{"compound": "VZr3", "space_group": "Fm-3m", "method": "DFT (LDA)", "remark": "doubtful: it includes the strain energy of another functional's geometry", "energy of mixing from V and Zr in the Im-3m structure [meV/atom]": 175.3}